Computed values

Fe₂GeI₈ [C2/m] | r²SCAN+U+rVV10 | formation enthalpy: -0.24 eV atom⁻¹
Ag₆HgF₈ [R3̄] | DFT-r2SCAN | formation enthalpy: -1.20 eV atom⁻¹
CoPt3 [Pm-3m] | MS2 | formation enthalpy: -0.17 eV atom⁻¹
PtCu4Au [Pmmm] | DFT-r2SCAN | formation enthalpy: -0.09 eV atom⁻¹